[r2SCAN+rVV10] dimorphite (As4S3): volumetric mass density = 3.55 g/cm³, ΔE vs. competing phases = 16 meV/atom, E_coh per atom = 3.19 eV per atom [measured: density = 3.57 g/cm³ (α-dimorphite, X-ray density, X-ray diffraction)]
[r2SCAN+rVV10] amorphous La2O3–SiO2–ZrO2 (25.8 mol% La2O3, 50.3 mol% SiO2, 23.9 mol% ZrO2) (remark: a learned potential made the glass): gravimetric density = 4.837 g/cm³, Young modulus = 89.555 GPa, avg. CN of cations = 5.785, mean bond length ⟨d⟩ = 2.196 Å, E_form = -3.475 eV per atom
[DFT-r2SCAN] Fe8Ga (space group R-3): volumetric mass density = 8.00 g/cm³, ΔE vs. competing phases = -3 meV/atom, E_coh per atom = 4.52 eV per atom, density of states at the Fermi level = 0.50 per eV per atom
[DFT-r2SCAN] MgGe2O5 (space group C2/c): volumetric mass density = 4.90 g/cm³
[DFT-r2SCAN] SrRu2O4 (space group I4_1): volumetric mass density = 6.28 g/cm³, ΔE vs. competing phases = 116 meV/atom, E_coh per atom = 5.28 eV per atom
[DFT-r2SCAN] LiMg6Rh2 (space group P4_2/mnm): volumetric mass density = 3.87 g/cm³, ΔE vs. competing phases = 19 meV/atom, E_coh per atom = 2.83 eV per atom, density of states at the Fermi level = 0.38 per eV per atom
[DFT-r2SCAN] wurtzite ZnS (space group P63mc): volumetric mass density = 4.13 g/cm³, ΔE vs. competing phases = -598 meV/atom, E_coh per atom = 3.18 eV per atom [measured: density = 4.09 g/cm³ (wurtzite 2H, X-ray density); ZnS (phase not stated): cohesive energy = 3.18 eV per atom (bulk 3D crystal)]
[DFT-r2SCAN] GdFe2B2 (space group I4/mmm): volumetric mass density = 7.85 g/cm³, ΔE vs. competing phases = 48 meV/atom, E_coh per atom = 5.45 eV per atom, density of states at the Fermi level = 0.33 per eV per atom
[DFT-r2SCAN] V3Au (space group Cmmm): volumetric mass density = 10.15 g/cm³, mean nearest-neighbour (NN) spacing = 2.572 Å, lattice parameter a = 3.177 Å, lattice parameter b = 4.239 Å, lattice parameter c = 8.497 Å, avg. NN distance at the Au site (8 neighbors) = 2.705 Å
[r2SCAN+rVV10] RbTe4 (space group P2_1/c): volumetric mass density = 5.09 g/cm³, ΔE vs. competing phases = 15 meV/atom, E_coh per atom = 2.60 eV per atom
[r2SCAN+rVV10] PbPdO2 (space group Imma): volumetric mass density = 9.59 g/cm³, ΔE vs. competing phases = -22 meV/atom, E_coh per atom = 4.25 eV per atom, density of states at the Fermi level = 0.02 per eV per atom
[r2SCAN+rVV10] amorphous As27Se34S39 (at.%) (remark: a learned potential made the glass): gravimetric density = 3.524 g/cm³, Young modulus = 13.353 GPa, average number of nearest neighbors per atom = 2.277, mean bond length ⟨d⟩ = 2.307 Å, E_form = 0.002 eV per atom